First-principles data

According to PET-OMat-S+D3(BJ) (machine-learned potential), WSTe in P6$_{3}$mc, #186 has a cell volume (Z = 2) of 123.5 Å³ and a volume per atom of 20.59 Å³.

According to LC-ωPBE, HfGa$_{2}$BaO$_{6}$ in R-3, #148 has a unit cell volume (hexagonal axes) of 445.7 Å³ and a number of formula units Z of 3.

According to r²SCAN, HfGa$_{2}$MgN$_{4}$ in I-42m, #121 has a unit cell volume of 202.2 Å³ and a number of atoms in the cell of 16.

According to LDA, Ti$_{5}$N$_{2}$ in C2/c, #15 has a unit-cell volume (Z = 4) of 349.7 Å³ and a volume per atom of 12.49 Å³.

At the GGA-PBEsol level, RbH$_{8}$GaN$_{4}$ in P4/n, #85 shows a conventional cell volume of 274.2 Å³ and a number of atoms in the cell of 28.

At the r²SCAN level, GaZnNi$_{4}$Hf$_{2}$ in P312, #149 shows a unit cell volume of 336.4 Å³ and a number of atoms in the cell of 24.

At the PBE+D3(BJ) level, Pt$_{3}$SSe$_{5}$ in Cm, #8 shows a cell volume V (Z = 2) of 349.0 Å³.

According to r²SCAN+rVV10, NaGeCl$_{3}$ in Pnma, #62 has a cell volume (Z = 4) of 490.2 Å³.

According to r²SCAN+rVV10, PaNiBa$_{2}$S$_{5}$ in Cmc2$_{1}$, #36 has a cell volume V (36 atoms) of 914.4 Å³.

According to r²SCAN, Ga$_{3}$Pd$_{2}$IrMg$_{3}$ in P-62m, #189 has a conventional cell volume of 144.5 Å³ and a number of atoms in the cell of 9.

At the PET-OMat-S (machine-learned potential) level, VNa$_{3}$H$_{6}$ in R-3, #148 shows a conventional cell volume (hexagonal axes, 30 atoms) of 359.9 Å³ and a volume per atom of 12.00 Å³.

According to r²SCAN, Ni$_{2}$MgNd$_{2}$ in P4/mbm, #127 has a volume of the conventional unit cell (10 atoms) of 216.8 Å³.

At the r²SCAN+rVV10 level, ReClF4 in Cm shows a volume of the unit cell of 197.3 Å³ and a number of formula units Z of 2.

According to GGA-PBEsol, Al$_{2}$CuV in P4/mmm, #123 has a volume of the conventional unit cell (4 atoms) of 53.25 Å³ and a volume per atom of 13.31 Å³.

At the r²SCAN level, SnGa$_{2}$ZnSr in Imm2, #44 shows a unit cell volume of 227.0 Å³ and a number of formula units Z of 2.

According to r²SCAN, Rb3KF4 in Pm-3m, no. 221 has a unit cell volume of 172.7 Å³ and a number of formula units Z of 1.